1. C$_{14}$H$_{18}$F$_6$N$_2$O$_2$ in P$\bar{1}$: r2SCAN+rVV10 splitting of the top two valence bands 0.14 eV
2. VSe in P63/mmc: r²SCAN electron effective mass in the ab plane 6.8 mₑ, electron effective mass along c 0.61 mₑ
3. BaGaGeH in P3m1: r²SCAN elastic constant C$_{11}$ 122 GPa, elastic constant C$_{12}$ 22.5 GPa, elastic constant C$_{13}$ 24.1 GPa, elastic constant C$_{33}$ 71.1 GPa, elastic constant C$_{44}$ 41.4 GPa, elastic constant C$_{14}$ -17.6 GPa
4. Ti4MnFe3 in P4/mmm: r²SCAN d$_{NN}$(Ti–Fe) 2.54 angstrom, d$_{NN}$(Ti–Mn) 2.57 angstrom